Simulation summary

When Nb3P (I-42m, tetragonal) is calculated with PET-OMat-S (machine-learned potential), the cell volume V is 533.6 Å³, the number of formula units Z is 8 and the volume per atom is 16.68 Å³.